Computed values

Compound, Symmetry, Theory, Result
trigonal U₂N₂Te, P3̄m1, r²SCAN, unit cell volume 97.55 Å³; number of formula units Z 1; volume per atom 19.51 Å³
cubic Sn₃Ca, Pm3̄m, LDA, unit cell volume 99.40 Å³; number of atoms in the cell 4
tetragonal Al₆Ni₄RuIr, I4mm, GGA-PBEsol, cell volume V (Z = 2) 295.7 Å³
cubic PbCs₂GeI₆, Fm3̄m, GGA-PBEsol, volume of the conventional unit cell (Z = 4) 1763 Å³
monoclinic In₂Au₅Co, Pm, PET-OMat-S (machine-learned potential), cell volume V (8 atoms) 143.9 Å³
orthorhombic PbCuLuSe₃, Cmcm, r²SCAN, unit-cell volume (Z = 4) 565.4 Å³
rhombohedral ScGeSbTe₄, R3m, r2SCAN+rVV10, "unit cell volume (hexagonal axes, Z = 3) 632.1 Å³"
monoclinic PdIrLa₄Te₂, P2/m, r2SCAN+rVV10, unit cell volume 243.9 Å³; number of formula units Z 1